Task: estimate the DFT-PBEsol result for MgCu2In [P4/mmm].
Answer: unit-cell volume (4 atoms) 62.27 Å³

Task: estimate the PET-OMat-S (machine-learned potential) result for Fe2RhCo [Cmcm].
Answer: unit-cell volume 201.6 Å³, number of formula units Z 4 and volume per atom 12.60 Å³

Q: What does PET-OMAD-S (machine-learned potential) give for GaSbP2 [P-4m2]?
A: The unit-cell volume (4 atoms) is 95.82 Å³.

Q: What does DFT-PBE give for alpha-GeTe [R3m]?
A: The unit-cell volume (hexagonal axes) is 168.9 Å³ and the number of formula units Z is 3.

Q: What does DFT-PBE give for CsBaScTe3 [Cmcm]?
A: The unit-cell volume is 1176 Å³ and the number of atoms in the cell is 24.

Q: What does SevenNet-0 (machine-learned potential) give for Na2Zn3Cd5P2As4 [Fmm2]?
A: The unit-cell volume is 1496 Å³, the number of formula units Z is 4 and the volume per atom is 23.38 Å³.

Q: What does r²SCAN+D4 give for P4N2H4S5 [P1]?
A: The unit-cell volume is 265.4 Å³ and the number of atoms in the cell is 15.

Task: estimate the DFT (r2SCAN) result for CaBe2N2 [I4/mcm].
Answer: unit-cell volume 209.4 Å³ and number of formula units Z 4

Task: estimate the DFT (r2SCAN) result for K3PtO4 [I4/mmm].
Answer: unit-cell volume 281.1 Å³ and number of atoms in the cell 16

Q: What does HISS give for FeGaGe [F-43m]?
A: The unit-cell volume (12 atoms) is 174.0 Å³.

Task: estimate the DFT-PBE result for CsCu3O2 [P-3m1] (remark: doubtful).
Answer: unit-cell volume 135.0 Å³ and number of formula units Z 1

Task: estimate the hybrid DFT (HSE06) result for Zn3Hg2SeTe4 [R3m].
Answer: unit-cell volume (hexagonal axes) 908.8 Å³ and number of atoms in the cell 30

Q: What does PET-OMAD-S (machine-learned potential) give for RuCuAg [I4mm]?
A: The unit-cell volume is 82.74 Å³ and the number of formula units Z is 2.

Task: estimate the DFT (r2SCAN) result for HfV5 [Cmmm].
Answer: unit-cell volume 176.8 Å³ and number of formula units Z 2

Q: What does DFT (r2SCAN) give for TmCuW2O8 [P2/c]?
A: The unit-cell volume is 286.3 Å³, the number of atoms in the cell is 24 and the volume per atom is 11.93 Å³.

Task: estimate the DFT-PBEsol result for Ag3AsS3 [R3c].
Answer: unit-cell volume (hexagonal axes) 862.2 Å³ and number of formula units Z 6